When VTaNb2C4 in No. 119 is calculated with GGA-PBEsol, the unit cell volume (Z = 2) is 168.3 Å³.
We ran GGA-PBEsol on LaIn2BiSe4 in No. 10 and found that its volume of the unit cell is 233.0 Å³, its number of atoms in the cell is 8 and its volume per atom is 29.12 Å³.
We ran HSE06 hybrid DFT on YInTe2 in No. 38 and found that its unit cell volume is 229.3 Å³, its number of formula units Z is 2 and its volume per atom is 28.66 Å³.
When Na4AgPbBi2 in No. 6 is calculated with r²SCAN+rVV10, the unit cell volume (16 atoms) is 461.1 Å³.
We ran r2SCAN meta-GGA on Li8Hf7N12 in No. 12 and found that its unit cell volume (54 atoms) is 568.6 Å³.
When VCr2Ge in No. 225 is calculated with r2SCAN meta-GGA, the volume of the conventional unit cell is 207.8 Å³ and the number of formula units Z is 4.
When YSc2S3 in No. 164 is calculated with GGA-PBEsol, the unit cell volume is 108.8 Å³, the number of formula units Z is 1 and the volume per atom is 18.13 Å³.
When Zr2Pt2PbSn in No. 160 is calculated with GGA-PBEsol, the volume of the unit cell (hexagonal axes) is 389.4 Å³ and the number of atoms in the cell is 18.
When Cu3PSe2S2 in No. 31 is calculated with r²SCAN+rVV10, the unit cell volume (Z = 2) is 295.2 Å³ and the volume per atom is 18.45 Å³.
When Nd3CNCl2 in No. 8 is calculated with r²SCAN+rVV10, the cell volume is 308.1 Å³ and the number of formula units Z is 2.
We ran PET-OMAD-S (machine-learned potential) on Ba2TiTaO6 in Fm-3m and found that its unit cell volume is 524.0 Å³ and its number of atoms in the cell is 40.
We ran r²SCAN+rVV10 on K2U3SnS8 in R3m and found that its cell volume (hexagonal axes) is 1294 Å³ and its number of formula units Z is 3.
We ran GGA-PBE on BiPb2TaO6 in No. 225 and found that its unit cell volume (40 atoms) is 635.9 Å³.
We ran GGA-PBE on Cu3Au-type CdPt3 and found that its cell volume (Z = 1) is 65.93 Å³ and its volume per atom is 16.48 Å³.
When Ba2Ca(BO3)2 in No. 12 is calculated with GGA-PBE, the unit-cell volume is 326.5 Å³, the number of formula units Z is 2 and the volume per atom is 14.84 Å³.
We ran HSE06 hybrid DFT on strontium lutetium oxide (SrLu2O4) in No. 63 and found that its unit cell volume is 397.0 Å³ and its number of atoms in the cell is 28.
We ran GGA-PBEsol on iron diantimonide (FeSb2) in No. 58 and found that its cell volume V (Z = 2) is 125.0 Å³.
We ran GGA-PBEsol on LiMgAuSn in No. 216 and found that its volume of the unit cell (16 atoms) is 287.4 Å³.
We ran TM on YVO4 in I41/amd and found that its unit-cell volume (Z = 4) is 320.6 Å³ and its volume per atom is 13.36 Å³.
We ran r²SCAN+rVV10 on Li3MoO4(OH) in No. 160 and found that its cell volume V (hexagonal axes) is 367.8 Å³ and its number of formula units Z is 3.
We ran r2SCAN meta-GGA on PdSiS in No. 29 and found that its conventional cell volume (Z = 4) is 197.3 Å³.
When La3Al15Ti5O37 in Cc is calculated with MACE-MPA-0 (machine-learned potential), the volume of the unit cell is 2572 Å³, the number of atoms in the cell is 240 and the volume per atom is 10.72 Å³.
When alpha-ruthenium tetraphosphide is calculated with r2SCAN meta-GGA, the volume of the conventional unit cell (Z = 2) is 155.0 Å³ and the volume per atom is 15.50 Å³.
We ran r2SCAN meta-GGA on Zr5C4N in No. 166 and found that its volume of the conventional unit cell (hexagonal axes, Z = 3) is 387.0 Å³.